Calculated properties

Formula	Symmetry	System	Functional	Remark	Net moment [μB/atom]	measured
wolframite NiWO4	-	biaxially strained by -0.75% in the (010) plane	HSE	not the ground state	0.3	-
Ti6Ir5Pt	C2/m	-	r²SCAN	-	0.0	-
calcium osmium bismuth oxide Ca2OsBiO6	No. 148	-	LMBJ	-	0.3	-
Ag4HgGe2S7	No. 9	-	r²SCAN	-	0.0	-
AcAg2O4	C2/c	-	r²SCAN	-	0.0	-
Mn2Ag2AsS6	No. 15	-	HSE	doubtful: the cells may differ in a second way, such as a distortion that only some of them made, so their differences needn't come from the stated change	0.6	-
NaBC	No. 194	-	r²SCAN	-	0.0	-
Co2Ni2Pt7	P-1	-	r²SCAN	-	0.8	-
lead protactinium oxide PbPa2O6	No. 162	-	r²SCAN	-	0.0	-
sodium plutonium fluoride NaPu2F6	No. 139	-	r²SCAN	-	0.0	-
intermetallic Ba4Sr3	No. 191	-	r²SCAN	-	0.1	-
intermetallic LaCdTl	No. 194	-	r²SCAN	-	0.1	-
InGeIrO6	No. 163	-	r²SCAN	-	0.0	-
intermetallic RhCo3Ni2Pt6	No. 139	-	r²SCAN	-	1.0	-
thallium iron vanadium selenide TlFeVSe3	No. 11	-	r²SCAN	-	0.0	-
ZnO	Pa-3	-	r²SCAN	-	0.0	ZnO (P63mc): saturation moment per atom 0.0045 μB (298 K, defect-induced magnetism, 480 nm thick film, maximum versus thickness; bulk is diamagnetic, SQUID magnetometry)